Computed values

PET-MAD-S 1.6 (machine-learned potential) run on BaSbAs₂ (C2/m, monoclinic) finished: unit cell volume = 485.0 Å³, number of atoms in the cell = 16
r2SCAN run on Y₂MoN₃ (yttrium molybdenum nitride) (Pnma, orthorhombic) finished: unit-cell volume (24 atoms) = 307.7 Å³
PBEsol run on B1 vanadium monocarbide finished: unit-cell volume (Z = 4) = 69.77 Å³
r2SCAN run on intermetallic Mg₂In₁₂Sn₅ (C2/m, monoclinic) finished: unit cell volume = 1026 Å³, number of atoms in the cell = 38
PET-OMat-S (machine-learned potential) run on Sn₃PtSe₈ (tin platinum selenide) (R-3m, rhombohedral) finished: volume of the conventional unit cell (hexagonal axes, 36 atoms) = 978.8 Å³
r2SCAN+rVV10 run on Hg3Sb2Se6 (I-43m) finished: cell volume V (Z = 4) = 1401 Å³
PBEsol run on WVSiGe3 (Amm2) finished: conventional cell volume = 170.5 Å³, number of atoms in the cell = 12
r2SCAN run on V5MnSi2 (P-4m2) finished: unit cell volume = 99.36 Å³, number of atoms in the cell = 8